First-principles data

crystal, symmetry, method, remark, result
Mg3Rh2, P-3m1, DFT (PBEsol), -, unit cell volume 88.16 Å³; number of formula units Z 1
Rh4Fe, I4/mmm, DFT (r2SCAN), not the ground state, unit cell volume 135.4 Å³; number of atoms in the cell 10
Zn2Sr, P4/nmm, r2SCAN+D3(BJ), -, unit cell volume (6 atoms) 144.2 Å³; volume per atom 24.04 Å³
ScIn5N6, P31m, DFT (PBEsol), -, unit cell volume 183.3 Å³; number of formula units Z 1
Ta4Ti2ZrHfGe4, Amm2, HSEsol+SOC, -, unit cell volume 415.8 Å³; number of atoms in the cell 24; volume per atom 17.32 Å³
zincblende InAs, -, r2SCAN+D4, -, unit cell volume 225.7 Å³; number of atoms in the cell 8
Bi2In4Zn, I4/mmm, DFT (r2SCAN), -, unit cell volume (14 atoms) 392.1 Å³
SnPb4Se2Te3, Imm2, DFT (r2SCAN), -, unit cell volume 646.0 Å³; number of atoms in the cell 20
Co4Fe, I4/m, EAM (force field), -, unit cell volume 111.9 Å³; number of formula units Z 2; volume per atom 11.19 Å³
L11 AgPt, -, MACE-MPA-0 (machine-learned potential), -, unit cell volume (hexagonal axes) 98.42 Å³; number of formula units Z 3; volume per atom 16.40 Å³
InPt4U, F-43m, DFT (PBE), -, unit cell volume 445.4 Å³; number of formula units Z 4
ScTe, P4/nmm, HISS, -, unit cell volume (4 atoms) 103.9 Å³
Ti2PBr, P-6m2, SevenNet-l3i5 (machine-learned potential), -, unit cell volume 66.57 Å³; number of formula units Z 1
Ga2AgPt2, P-3m1, TM, -, unit cell volume 84.64 Å³; number of formula units Z 1
Ir8Fe, I4/mmm, DFT (r2SCAN), -, unit cell volume 252.2 Å³; number of atoms in the cell 18
Nb2ZrN, P4/nmm, DFT (r2SCAN), -, unit cell volume (Z = 2) 123.0 Å³; volume per atom 15.38 Å³
TiZrBa2O6, Fm-3m, DFT (PBE), -, unit cell volume 563.7 Å³; number of formula units Z 4; volume per atom 14.09 Å³
CuFe4Hf5, P4/mmm, DFT (r2SCAN), -, unit cell volume 155.2 Å³; number of atoms in the cell 10
OsPuSi, Pnma, DFT (r2SCAN), -, unit cell volume (Z = 4) 214.1 Å³; volume per atom 17.84 Å³
Ga3Rb, I-4m2, DFT (PBE), -, unit cell volume (Z = 6) 630.3 Å³
RhPBr2, P3m1, HSE06+D3, -, unit cell volume 84.56 Å³; number of atoms in the cell 4
GeO2, C2/m, r2SCAN+rVV10, -, unit cell volume 1521 Å³; number of formula units Z 24
Bi2CuK4Rb, R-3m, PET-MAD-S 1.6 (machine-learned potential), -, "unit cell volume (hexagonal axes, 24 atoms) 910.8 Å³; volume per atom 37.95 Å³"
KC6, P63/mmc, DFT (r2SCAN), -, unit cell volume 169.8 Å³; number of atoms in the cell 14; volume per atom 12.13 Å³